Simulation summary

| crystal | space group | functional | remark | intrinsic carrier concentration n_i at T = 300 K [cm^-3] | intrinsic carrier concentration n_i at T = 600 K [cm^-3] | intrinsic carrier concentration n_i at T = 900 K [cm^-3] |
|---|---|---|---|---|---|---|
| SnGe3Te4 | R3m | HSE06 + spin-orbit coupling | - | 6.8e+16 | 1.4e+18 | 6.7e+18 |
| naumannite (Ag2Se) | - | r2SCAN + spin-orbit coupling | The undoped crystal's own electrons and holes change the coefficient by 10 μV/K or more up to 10²⁰ per cm³ at 300 K, up to 10²⁰ at 600 K and up to 10²¹ at 900 K, and the second set's often at heavier doping and lower temperature too. Those values, of which some even have their sign reversed, hang on the overlap, and on giving electrons and holes the same relaxation time. r2SCAN can close a real gap. HSE06 gives these bands no gap | 1.5e+19 | 3.2e+19 | 5.6e+19 |